First-principles data

r²SCAN+rVV10 gives Cs3Na2Au3S4 (space group P2/m, #10) a unit-cell volume of 372.6 Å³ and a number of atoms in the cell of 12.

MACE-MPA-0 (machine-learned potential) predicts that clinopyroxene MgGeO3 (space group C2/c, #15) has a unit-cell volume of 453.7 Å³ and a number of atoms in the cell of 40.

DFT-r2SCAN gives Ba2Mn2Rh2As3P (space group C2, #5) a unit-cell volume of 408.6 Å³ and a number of formula units Z of 2.

SevenNet-l3i5 (machine-learned potential) gives Ba2IrCuCd4 (space group Amm2, #38) a unit-cell volume of 432.7 Å³ and a number of formula units Z of 2.

PBE0 gives LiBiZrF8 (space group I-4, #82) a unit-cell volume (22 atoms) of 295.2 Å³.

DFT-r2SCAN gives Ti5Nb (space group Amm2, #38) a unit-cell volume of 208.9 Å³, a number of formula units Z of 2 and a volume per atom of 17.41 Å³.

optB88-vdW gives Sn2HfS2Se4 (space group P3m1, #156) a unit-cell volume (Z = 1) of 230.1 Å³.

DFT-r2SCAN gives Mg3Ni7B2 (space group R-3m, #166) a unit-cell volume (hexagonal axes) of 418.3 Å³ and a number of atoms in the cell of 36.